DFT results

When ZnGaAlSe4 (I-4) is calculated with r2SCAN, the rms vibrational amplitude of selenium in the c direction at 298 K is 0.098 angstrom and the root-mean-square displacement of selenium perpendicular to the c axis at 298 K is 0.098 angstrom.
When Sr2CuO2Br (R-3m) is calculated with r2SCAN, the rms vibrational amplitude of strontium in the c direction at 298 K is 0.118 angstrom, the root-mean-square displacement of strontium perpendicular to the c axis at 298 K is 0.097 angstrom, the rms vibrational amplitude of copper in the c direction at 298 K is 0.097 angstrom, the root-mean-square displacement of copper perpendicular to the c axis at 298 K is 0.119 angstrom, the rms vibrational amplitude of oxygen in the c direction at 298 K is 0.102 angstrom and the root-mean-square displacement of oxygen perpendicular to the c axis at 298 K is 0.112 angstrom.
We ran r2SCAN on KLa2NbO6 (C2/m) and found that its K a-axis RMS displacement at 298 K is 0.100 angstrom, its rms displacement u_rms of K along [010] at T = 298 K is 0.112 angstrom, its rms vibrational amplitude of potassium in the c direction at 298 K is 0.120 angstrom, its La a-axis RMS displacement at 298 K is 0.070 angstrom, its rms displacement u_rms of La along [010] at T = 298 K is 0.069 angstrom and its rms vibrational amplitude of lanthanum in the c direction at 298 K is 0.073 angstrom.
We ran r2SCAN+U on CuNiO2 (C2/m) and found that its O a-axis RMS displacement at 298 K is 0.083 angstrom, its rms displacement u_rms of O along [010] at T = 298 K is 0.067 angstrom and its rms vibrational amplitude of oxygen in the c direction at 298 K is 0.070 angstrom.
When K4Mo2O6S2·3H2O (C2/c) is calculated with r2SCAN, the S a-axis RMS displacement at 298 K is 0.167 angstrom, the rms displacement u_rms of S along [010] at T = 298 K is 0.146 angstrom and the rms vibrational amplitude of sulfur in the c direction at 298 K is 0.188 angstrom.
When Ca3BiO3Cl3 (Pnma) is calculated with r2SCAN, the Ca a-axis RMS displacement at 298 K is 0.108 angstrom, the rms displacement u_rms of Ca along [010] at T = 298 K is 0.131 angstrom, the rms vibrational amplitude of calcium in the c direction at 298 K is 0.128 angstrom, the Bi a-axis RMS displacement at 298 K is 0.095 angstrom, the rms displacement u_rms of Bi along [010] at T = 298 K is 0.095 angstrom and the rms vibrational amplitude of bismuth in the c direction at 298 K is 0.095 angstrom.
When FeAs4 (C2/m) is calculated with r2SCAN, the Fe a-axis RMS displacement at 298 K is 0.059 angstrom, the rms displacement u_rms of Fe along [010] at T = 298 K is 0.060 angstrom, the rms vibrational amplitude of iron in the c direction at 298 K is 0.058 angstrom, the As a-axis RMS displacement at 298 K is 0.064 angstrom, the rms displacement u_rms of As along [010] at T = 298 K is 0.069 angstrom and the rms vibrational amplitude of arsenic in the c direction at 298 K is 0.068 angstrom.
When Ca3Al2N4 (C2/c) is calculated with r2SCAN, the N a-axis RMS displacement at 298 K is 0.072 angstrom, the rms displacement u_rms of N along [010] at T = 298 K is 0.070 angstrom and the rms vibrational amplitude of nitrogen in the c direction at 298 K is 0.078 angstrom.
We ran r2SCAN+rVV10 on LiSrSb (Pnma) and found that its Sb a-axis RMS displacement at 298 K is 0.098 angstrom, its rms displacement u_rms of Sb along [010] at T = 298 K is 0.089 angstrom and its rms vibrational amplitude of antimony in the c direction at 298 K is 0.099 angstrom.
We ran r2SCAN on ScAgGe (P-62m) and found that its rms vibrational amplitude of scandium in the c direction at 298 K is 0.081 angstrom, its root-mean-square displacement of scandium perpendicular to the c axis at 298 K is 0.082 angstrom, its rms vibrational amplitude of silver in the c direction at 298 K is 0.102 angstrom, its root-mean-square displacement of silver perpendicular to the c axis at 298 K is 0.085 angstrom, its rms vibrational amplitude of germanium in the c direction at 298 K is 0.077 angstrom and its root-mean-square displacement of germanium perpendicular to the c axis at 298 K is 0.080 angstrom.
When Y2PtN2 (I4/mmm) is calculated with r2SCAN, the rms vibrational amplitude of yttrium in the c direction at 298 K is 0.062 angstrom, the root-mean-square displacement of yttrium perpendicular to the c axis at 298 K is 0.060 angstrom, the rms vibrational amplitude of platinum in the c direction at 298 K is 0.055 angstrom, the root-mean-square displacement of platinum perpendicular to the c axis at 298 K is 0.081 angstrom, the rms vibrational amplitude of nitrogen in the c direction at 298 K is 0.064 angstrom and the root-mean-square displacement of nitrogen perpendicular to the c axis at 298 K is 0.071 angstrom.
When tetragonal Fe3B (I-4) is calculated with r2SCAN, the rms vibrational amplitude of iron in the c direction at 298 K is 0.064 angstrom, the root-mean-square displacement of iron perpendicular to the c axis at 298 K is 0.067 angstrom, the rms vibrational amplitude of boron in the c direction at 298 K is 0.077 angstrom and the root-mean-square displacement of boron perpendicular to the c axis at 298 K is 0.078 angstrom.
We ran r2SCAN on X2-yttrium orthosilicate and found that its Y a-axis RMS displacement at 298 K is 0.070 angstrom, its rms displacement u_rms of Y along [010] at T = 298 K is 0.073 angstrom, its rms vibrational amplitude of yttrium in the c direction at 298 K is 0.066 angstrom, its Si a-axis RMS displacement at 298 K is 0.064 angstrom, its rms displacement u_rms of Si along [010] at T = 298 K is 0.064 angstrom and its rms vibrational amplitude of silicon in the c direction at 298 K is 0.070 angstrom.
When LiSiBO4 (I-4) is calculated with r2SCAN, the rms vibrational amplitude of oxygen in the c direction at 298 K is 0.078 angstrom and the root-mean-square displacement of oxygen perpendicular to the c axis at 298 K is 0.071 angstrom.
We ran r2SCAN+U on AgNiAlF6 (P-31c) and found that its rms vibrational amplitude of silver in the c direction at 298 K is 0.104 angstrom, its root-mean-square displacement of silver perpendicular to the c axis at 298 K is 0.130 angstrom, its rms vibrational amplitude of nickel in the c direction at 298 K is 0.123 angstrom, its root-mean-square displacement of nickel perpendicular to the c axis at 298 K is 0.089 angstrom, its rms vibrational amplitude of aluminum in the c direction at 298 K is 0.118 angstrom and its root-mean-square displacement of aluminum perpendicular to the c axis at 298 K is 0.090 angstrom.
We ran r2SCAN on CaY4Si3O13 (P63) and found that its rms vibrational amplitude of calcium in the c direction at 298 K is 0.064 angstrom, its root-mean-square displacement of calcium perpendicular to the c axis at 298 K is 0.099 angstrom, its rms vibrational amplitude of yttrium in the c direction at 298 K is 0.063 angstrom, its root-mean-square displacement of yttrium perpendicular to the c axis at 298 K is 0.075 angstrom, its rms vibrational amplitude of silicon in the c direction at 298 K is 0.066 angstrom and its root-mean-square displacement of silicon perpendicular to the c axis at 298 K is 0.064 angstrom.
We ran r2SCAN+U on Sr2AlVO5 (Ima2) and found that its Sr a-axis RMS displacement at 298 K is 0.072 angstrom, its rms displacement u_rms of Sr along [010] at T = 298 K is 0.077 angstrom, its rms vibrational amplitude of strontium in the c direction at 298 K is 0.083 angstrom, its Al a-axis RMS displacement at 298 K is 0.061 angstrom, its rms displacement u_rms of Al along [010] at T = 298 K is 0.065 angstrom and its rms vibrational amplitude of aluminum in the c direction at 298 K is 0.065 angstrom.
We ran r2SCAN on CaAuAs (P63/mmc) and found that its rms vibrational amplitude of calcium in the c direction at 298 K is 0.100 angstrom, its root-mean-square displacement of calcium perpendicular to the c axis at 298 K is 0.115 angstrom, its rms vibrational amplitude of gold in the c direction at 298 K is 0.128 angstrom, its root-mean-square displacement of gold perpendicular to the c axis at 298 K is 0.105 angstrom, its rms vibrational amplitude of arsenic in the c direction at 298 K is 0.141 angstrom and its root-mean-square displacement of arsenic perpendicular to the c axis at 298 K is 0.092 angstrom.
We ran r2SCAN on olivine-type Mg2GeS4 and found that its Mg a-axis RMS displacement at 298 K is 0.108 angstrom, its rms displacement u_rms of Mg along [010] at T = 298 K is 0.108 angstrom, its rms vibrational amplitude of magnesium in the c direction at 298 K is 0.103 angstrom, its Ge a-axis RMS displacement at 298 K is 0.089 angstrom, its rms displacement u_rms of Ge along [010] at T = 298 K is 0.091 angstrom and its rms vibrational amplitude of germanium in the c direction at 298 K is 0.075 angstrom.
We ran r2SCAN+rVV10 on CsBiSiS4 (P21/c) and found that its Cs a-axis RMS displacement at 298 K is 0.134 angstrom, its rms displacement u_rms of Cs along [010] at T = 298 K is 0.158 angstrom, its rms vibrational amplitude of cesium in the c direction at 298 K is 0.211 angstrom, its Bi a-axis RMS displacement at 298 K is 0.129 angstrom, its rms displacement u_rms of Bi along [010] at T = 298 K is 0.127 angstrom and its rms vibrational amplitude of bismuth in the c direction at 298 K is 0.110 angstrom.
We ran r2SCAN+U+rVV10 on NiCo5O12 (P-1) and found that its O a-axis RMS displacement at 298 K is 0.070 angstrom, its rms displacement u_rms of O along [010] at T = 298 K is 0.070 angstrom and its rms vibrational amplitude of oxygen in the c direction at 298 K is 0.088 angstrom.
We ran r2SCAN on ErNiSi3 (Cmmm) and found that its Er a-axis RMS displacement at 298 K is 0.064 angstrom, its rms displacement u_rms of Er along [010] at T = 298 K is 0.066 angstrom, its rms vibrational amplitude of erbium in the c direction at 298 K is 0.063 angstrom, its Ni a-axis RMS displacement at 298 K is 0.068 angstrom, its rms displacement u_rms of Ni along [010] at T = 298 K is 0.059 angstrom and its rms vibrational amplitude of nickel in the c direction at 298 K is 0.069 angstrom.
When indium phosphate (InPO4) (I41/amd) is calculated with r2SCAN, the rms vibrational amplitude of indium in the c direction at 298 K is 0.059 angstrom, the root-mean-square displacement of indium perpendicular to the c axis at 298 K is 0.069 angstrom, the rms vibrational amplitude of phosphorus in the c direction at 298 K is 0.054 angstrom, the root-mean-square displacement of phosphorus perpendicular to the c axis at 298 K is 0.068 angstrom, the rms vibrational amplitude of oxygen in the c direction at 298 K is 0.075 angstrom and the root-mean-square displacement of oxygen perpendicular to the c axis at 298 K is 0.092 angstrom.
We ran r2SCAN+rVV10 on CsYHgSe3 (Cmcm) and found that its Hg a-axis RMS displacement at 298 K is 0.140 angstrom, its rms displacement u_rms of Hg along [010] at T = 298 K is 0.167 angstrom, its rms vibrational amplitude of mercury in the c direction at 298 K is 0.108 angstrom, its Se a-axis RMS displacement at 298 K is 0.110 angstrom, its rms displacement u_rms of Se along [010] at T = 298 K is 0.119 angstrom and its rms vibrational amplitude of selenium in the c direction at 298 K is 0.107 angstrom.